DFT results

compound	space group	functional	remark	result
Bi2Sb2S3Te3	Cm	PET-OMat-S+D3(BJ) (machine-learned potential)	-	volume of the conventional unit cell 582.1 Å³; number of formula units Z 2
HgGeSe	Cmme	r²SCAN+rVV10	-	volume of the conventional unit cell 284.2 Å³; number of atoms in the cell 12; volume per atom 23.68 Å³
Fe4Ni3	Immm	SevenNet-l3i5 (machine-learned potential)	-	volume of the conventional unit cell (14 atoms) 158.6 Å³
intermetallic MoCoAl2	P4/mmm	MS2	not the ground state; doubtful	volume of the conventional unit cell (4 atoms) 53.42 Å³
intermetallic AlCu3	P-6m2	RPBE	-	volume of the conventional unit cell (4 atoms) 52.87 Å³
tungsten cobalt boride (W2CoB2)	Immm	DFT (r2SCAN)	-	volume of the conventional unit cell (10 atoms) 101.6 Å³; volume per atom 10.16 Å³
IrSi	Pmmn	MS-B86bl	-	volume of the conventional unit cell 53.76 Å³; number of formula units Z 2
rubidium silver fluoride (Rb2Ag2F7)	P-1	DFT (r2SCAN)	-	volume of the conventional unit cell (11 atoms) 225.3 Å³
Sr2NiO4	I4/mmm	r²SCAN+U	-	volume of the conventional unit cell 180.5 Å³; number of formula units Z 2
hafnium telluride (HfTe4)	P2_1/m	hybrid DFT (HSE06)	-	volume of the conventional unit cell (10 atoms) 370.7 Å³
hafnium titanium sulfide (HfTiS4)	C2/m	rVV10	-	volume of the conventional unit cell 254.4 Å³; number of formula units Z 2; volume per atom 21.20 Å³
titanium vanadium nitride (TiV2N)	P4/nmm	PET-MAD-S 1.6 (machine-learned potential)	-	volume of the conventional unit cell (Z = 2) 92.52 Å³; volume per atom 11.57 Å³
As3Ga3In2Sb2	Cm	DFT-PBEsol	-	volume of the conventional unit cell 541.3 Å³; number of atoms in the cell 20; volume per atom 27.07 Å³
CsS2Sb	P2_1/c	r²SCAN+rVV10	-	volume of the conventional unit cell 514.1 Å³; number of atoms in the cell 16; volume per atom 32.13 Å³
AuTeBr8	P-1	r²SCAN+rVV10	-	volume of the conventional unit cell (20 atoms) 650.4 Å³
Ba4SSb2	I-42d	r²SCAN+rVV10	-	volume of the conventional unit cell (Z = 4) 1066 Å³; volume per atom 38.08 Å³
intermetallic Ti8MoWRh6	I4/mmm	DFT-PBEsol	-	volume of the conventional unit cell 469.2 Å³; number of atoms in the cell 32
intermetallic TiWMn2	P4/mmm	DFT (r2SCAN)	-	volume of the conventional unit cell 52.32 Å³; number of atoms in the cell 4
BrI3MgZn	P1	HSE06+D3(BJ)	-	volume of the conventional unit cell 214.5 Å³; number of formula units Z 1; volume per atom 35.75 Å³
I4OS3Zr2	P1	SevenNet-l3i5+D3(BJ) (machine-learned potential)	-	volume of the conventional unit cell 286.5 Å³; number of atoms in the cell 10; volume per atom 28.65 Å³
cesium bisulfide (CsHS)	P2_1/m	DFT (r2SCAN)	-	volume of the conventional unit cell 186.9 Å³; number of formula units Z 2
quartz-type boron orthophosphate	-	optB88-vdW	-	volume of the conventional unit cell 170.9 Å³; number of formula units Z 3
tin lead oxide (SnPb3O8)	Pm	MACE-MPA-0 (machine-learned potential)	-	volume of the conventional unit cell 162.2 Å³; number of formula units Z 1
CdPb3STe3	Amm2	DFT-PBEsol	-	volume of the conventional unit cell 503.1 Å³; number of formula units Z 2